First-principles data

r²SCAN predicts that monoclinic AgGe₂O₂(AsO₄) (C2/c, monoclinic) has a ΔE(VB1–VB2) of 0.17 eV.
r²SCAN gives Bi2CuSbO6 (P21/c) a ΔE(VB1–VB2) of 0.00 eV.
r²SCAN+rVV10 predicts that rhombohedral TlAg₂YBr₆ (R3, rhombohedral) has a ΔE(VB1–VB2) of 0.00 eV.
r²SCAN gives tetragonal GeO₂ (I4̄m2, tetragonal) a ΔE(VB1–VB2) of 0.01 eV.